Formula, Space group, Functional, Result
monoclinic AuGaS2, Cc, r2SCAN, elastic stiffness C44 20.8 GPa; elastic stiffness C55 35.6 GPa; elastic stiffness C66 23.5 GPa; elastic stiffness C15 12.8 GPa; elastic stiffness C25 5.4 GPa; elastic stiffness C35 6.9 GPa
tetragonal BaPd2P4, I4/mmm, HSE06+SOC, intrinsic conductivity normalised by the relaxation time τ at 300 K 140 ×10¹⁸ per Ω m s; intrinsic conductivity normalised by the relaxation time τ at 600 K 140 ×10¹⁸ per Ω m s; intrinsic conductivity normalised by the relaxation time τ at 900 K 150 ×10¹⁸ per Ω m s
CaCdSi, P4/nmm, LDA, frequency of the lowest Γ-point optical mode (negative values denote imaginary frequencies) 110.0 1/cm
monoclinic Sn2VSe5S, Cm, r²SCAN+D3(BJ), net magnetization 0.11 μB/atom
tetragonal La2Fe14C, P42/mnm, r2SCAN, volume per atom 13.9 A^3/atom
orthorhombic CrMoRu, Imma, r2SCAN, volume per atom 13.8 A^3/atom
Cr (110)/MoN (10−11) (δ-MoN type), -, r²SCAN+rVV10, interfacial spacing d 1.67 Å
rhombohedral Ca2AuO2I, R-3m, TASK, onset of the high-absorption region (α ≥ 10/μm) 4.549 eV; reflectivity at 589 nm 11.08 %; index of refraction n for 589 nm light 1.998; absorption index k at 589 nm 0.000; index of refraction n for 193 nm light 2.519; absorption index k at 193 nm 0.884